Calculated properties

Formula, Space group, Case, Functional, Calculated band gap [eV]
orthorhombic Pt5Pd, "Cmmm, orthorhombic", shear strain of +3% between the [001] and [100] directions, r2SCAN, 0.00